## Fe3Ni [No. 123]
GGA-PBEsol results
magnetic moment: 8.27 μB per formula unit

## Lu2ZnGaGeAsO2 [No. 160]
r²SCAN results
magnetic moment: 0.00 μB per formula unit

## CaCrH6 [R-3]
LDA results
remark: another spin order may be lower
magnetic moment: 2.54 μB per formula unit

## Pt3In2 [Pnma]
r²SCAN results
magnetic moment: 0.00 μB per formula unit

## W2CoOs4Ir [No. 38]
r²SCAN results
magnetic moment: 0.00 μB per formula unit

## Cs5Al2F11 [No. 123]
r²SCAN results
magnetic moment: 0.00 μB per formula unit

## Na2LaInPb4 [No. 139]
r2SCAN+rVV10 results
magnetic moment: 0.00 μB per formula unit

## HgIr2Se4 [No. 11]
r²SCAN results
magnetic moment: 0.00 μB per formula unit

## Sc2MnIr2Sn [No. 164]
GGA-PBEsol results
remark: another spin order may be lower
magnetic moment: 3.76 μB per formula unit

## CsOsF6 [No. 166]
PBEsol+U results
remark: other calculations of this phase find no net moment
magnetic moment: 3.00 μB per formula unit

## MnS [P63/mmc]
LDA results
remark: not the ground state
magnetic moment: 2.12 μB per formula unit

## SrRu2SiBi2 [P1]
r²SCAN results
magnetic moment: 0.00 μB per formula unit

## ZnSnP14 [Pnma]
HSE06 results
magnetic moment: 0.00 μB per formula unit

## Pd2BiTe [No. 187]
r2SCAN+rVV10 results
magnetic moment: 0.00 μB per formula unit

## Cs2Li3GaS4 [No. 21]
GGA-PBE results
magnetic moment: 0.00 μB per formula unit

## Au2AgCo2Zn2 [No. 12]
r²SCAN results
remark: another spin order may be lower
magnetic moment: 3.48 μB per formula unit

## MoAu5 [P2/m]
r²SCAN results
magnetic moment: 0.00 μB per formula unit

## FeCu3Ni3 [I4mm]
SCAN+rVV10 results
remark: another spin order may be lower
magnetic moment: 4.06 μB per formula unit

## Fe4Rh5Zn [P4/mmm]
r²SCAN results
remark: another spin order may be lower
magnetic moment: 18.08 μB per formula unit

## Nd2MnGaO6 [P21/c]
r²SCAN results
remark: 4f moments left out; the magnetic order is undecided
magnetic moment: 4.0 μB per formula unit

## RbIr4Si3 [No. 123]
r²SCAN results
magnetic moment: 0.00 μB per formula unit

## YCu3S3 [No. 148]
r2SCAN+D4 results
magnetic moment: 0.00 μB per formula unit

## Pa2GeO6 [P-1]
r2SCAN+rVV10 results
magnetic moment: 0.00 μB per formula unit

## InFeTa2O8 [No. 8]
HSE06 results
remark: another spin order may be lower
magnetic moment: 5.00 μB per formula unit